DFT results

Cr3Si-type Nb<sub>3</sub>Rh by DFT (r2SCAN) → phonon energy at which the cumulative resistivity at 77 K reaches 50% of its total 17 meV
TiNbCu<sub>4</sub> [Immm, #71] by DFT (r2SCAN) → phonon energy at which the cumulative resistivity at 77 K reaches 50% of its total 18 meV